Calculated properties

BiCrF6 in R-3 / PBEsol+SOC / maximum spin magnetic moment on a single atom 2.781 Bohr magnetons / maximum absolute site-resolved orbital moment m_orb 0.058 Bohr magnetons
Ba2RuInO6 in Fm-3m, biaxially strained by +1.5% in the (111) plane, cell otherwise fixed / HSE (remark: not the ground state) / maximum spin magnetic moment on a single atom 1.847 Bohr magnetons / elastic strain energy 6.876 meV atom⁻¹ / mean in-plane stress (negative in compression) 5.159 GPa
FeCuC5N6O in I4mm, biaxially strained by +1.6% in the (110) plane, cell otherwise fixed / MS1 / maximum spin magnetic moment on a single atom 0.750 Bohr magnetons
CoSi4O10 in P4/ncc / LDA+U / maximum spin magnetic moment on a single atom 2.107 Bohr magnetons